First-principles data

Zr2NI2 in P-3m1 was studied in rev-vdW-DF2, where its isolated-layer ionization energy IE (work function if metallic) equals 3.72 eV, its areal magnetization of an isolated monolayer equals 0 μB per nm², its computed band gap increase from bulk to freestanding monolayer equals 0.00 eV and its ΔE_vac across an isolated layer equals 0.00 eV.